At the DFT (r2SCAN) level, Mg13Co in C2/m shows an E above hull of 51 meV atom⁻¹, a cohesive energy of 1.88 eV per atom, a D(E$_{F}$) of 0.36 per eV per atom, an unrenormalised electronic heat capacity coefficient of 11.9 mJ/(mol K²) and a mass per unit volume of 2.10 g/cm^3.
According to DFT (r2SCAN), tetragonal Ag$_{2}$GaSr$_{5}$ in I4/mcm has an E above hull of 9 meV atom⁻¹, a cohesive energy of 2.46 eV per atom, a D(E$_{F}$) of 0.67 per eV per atom, an unrenormalised electronic heat capacity coefficient of 12.56 mJ/(mol K²) and a mass per unit volume of 4.24 g/cm^3.
According to DFT (r2SCAN), Pd5InAl in P4/mmm has an E above hull of 87 meV atom⁻¹, a cohesive energy of 4.34 eV per atom, a D(E$_{F}$) of 0.31 per eV per atom, an unrenormalised electronic heat capacity coefficient of 5.11 mJ/(mol K²) and a mass per unit volume of 9.95 g/cm^3.
According to DFT (r2SCAN), rhombohedral Cr$_{3}$Na$_{3}$Se$_{8}$Ta in R$\bar{3}$m has an E above hull of 40 meV atom⁻¹, a cohesive energy of 3.82 eV per atom, a D(E$_{F}$) of 0.17 per eV per atom, an unrenormalised electronic heat capacity coefficient of 5.9 mJ/(mol K²), a mass per unit volume of 5.17 g/cm^3 and an E$_{form}$ (SOC) of -1.032 eV per atom.
According to DFT (r2SCAN), Hf2RhAs in P21/m has an E above hull of 93 meV atom⁻¹, a cohesive energy of 6.21 eV per atom, a D(E$_{F}$) of 0.59 per eV per atom, an unrenormalised electronic heat capacity coefficient of 5.56 mJ/(mol K²), a mass per unit volume of 12.07 g/cm^3 and an E$_{form}$ (SOC) of -0.956 eV per atom.
According to DFT (r2SCAN), tetragonal GaIn$_{5}$Sn$_{4}$ in P4/mmm has an E above hull of 128 meV atom⁻¹, a cohesive energy of 2.66 eV per atom, a D(E$_{F}$) of 0.50 per eV per atom, an unrenormalised electronic heat capacity coefficient of 11.8 mJ/(mol K²), a mass per unit volume of 7.10 g/cm^3 and an E$_{form}$ (SOC) of 0.128 eV per atom.
At the r2SCAN+rVV10 level, orthorhombic GeInSe$_{5}$Sr$_{2}$ in Cmc2$_{1}$ shows an E above hull of 46 meV atom⁻¹, a cohesive energy of 3.99 eV per atom, a D(E$_{F}$) of 0.07 per eV per atom, an unrenormalised electronic heat capacity coefficient of 1.53 mJ/(mol K²) and a mass per unit volume of 5.29 g/cm^3.
According to DFT (r2SCAN), trigonal AlIrO$_{6}$Ru in P$\bar{3}$1c has an E above hull of 82 meV atom⁻¹, a cohesive energy of 5.35 eV per atom, a D(E$_{F}$) of 0.41 per eV per atom, an unrenormalised electronic heat capacity coefficient of 8.64 mJ/(mol K²), a mass per unit volume of 7.86 g/cm^3 and an E$_{form}$ (SOC) of -1.585 eV per atom.